Calculated properties

Task: estimate the SevenNet-l3i5 (machine-learned potential) result for MnSi (manganese monosilicide) [#221].
Answer: shear modulus (Hill average) 63.24 GPa, Young's modulus (Hill average) 168.0 GPa, elastic constant C11 207.5 GPa, elastic constant C12 140.7 GPa, elastic constant C44 96.79 GPa and Poisson's ratio (Hill average) 0.328

Task: estimate the r2SCAN meta-GGA result for Ni4AuZn5 [P4/mmm].
Answer: states at Fermi level with spin-orbit coupling 0.32 per eV per atom

Task: estimate the r²SCAN+rVV10 result for Co(100) (Fm$\bar{3}$m)/B$_6$O(01$\bar{1}$2) (R$\bar{3}$m) (remark: this method failed a lab check: work of separation).
Answer: work of separation 3.30 J/m²

Q: What does r2SCAN meta-GGA give for Ti6Pt5Zn [C2/m]?
A: The electrons per atom (filled shells, Ti 3d) is 2.9, the band centre from the Fermi level (filled shells, Ti 3d) is -2.00 eV, the electrons per atom (filled shells, Pt 5d) is 8.9, the band centre from the Fermi level (filled shells, Pt 5d) is -4.16 eV, the electrons per atom (filled shells, Zn 3d) is 9.9 and the band centre from the Fermi level (filled shells, Zn 3d) is -7.38 eV.

Q: What does SevenNet-l3i5 (machine-learned potential) give for BeHgCd2S4 [R3m]?
A: The lowest optical phonon at the zone centre (negative if imaginary) is 24.08 cm⁻¹.

Task: estimate the r²SCAN with HSE06 band edges result for a vacant O site in BaCaO2 [Pnma, no. 62] (site 4c at 0.16 0.25 0.75, in the growth that favours it most) (remark: further charges may be stable).
Answer: formation energy with Fermi level at valence band top (charge +2) -4.84 eV, formation energy with Fermi level at valence band top (charge +1) -2.50 eV and formation energy with Fermi level at valence band top (charge 0) 1.16 eV

Q: What does r²SCAN+SOC give for CaV$_2$Al$_4$ [#139]?
A: The orbital moments (spins along c, V) is -0.018 μB and the orbital moments (spins along a, V) is -0.017 μB.

Task: estimate the r2SCAN meta-GGA result for AgZnGaF6 [P-31c] (at 300 K).
Answer: lattice thermal conductivity (a) 1.9 W/(m K), lattice thermal conductivity (b) 1.9 W/(m K) and lattice thermal conductivity (c) 0.98 W/(m K)

Q: What does r2SCAN meta-GGA give for SrMgSbF [#129] (at 600 K)?
A: The lattice thermal conductivity (a) is 1.8 W/(m K), the lattice thermal conductivity (b) is 1.8 W/(m K) and the lattice thermal conductivity (c) is 1.1 W/(m K).

Task: estimate the r²SCAN+U+rVV10 result for K$_2$MoBr$_4$Cl$_2$ [#12].
Answer: energy of formation -1.41 eV/atom

Q: What does vdW-DF-C09 give for Bi substituting for Si in WSi [P4/nmm] (1 in 16) (remark: doubtful: it includes the strain energy of another functional's geometry)?
A: The substitution energy is 4.32 eV.

Task: estimate the r²SCAN shifted to the HSE06 gap result for PbCrSeO$_6$ [#5].
Answer: refractive index at long wavelengths 2.29, electronic permittivity 5.27, refractive index at 589 nm 2.38, birefringence at long wavelengths 0.178, birefringence at 589 nm 0.190 and onset of direct absorption at 1 per μm 2.02 eV